First-principles data

crystal, symmetry, functional, result
Al2 As5 Ga4 P1, "P1, No. 1", r2SCAN, unit cell volume 268.3 Å³; number of atoms in the cell 12
Al3 Cu1 Rh4, "Pmmm, No. 47", r2SCAN, unit cell volume (8 atoms) 104.5 Å³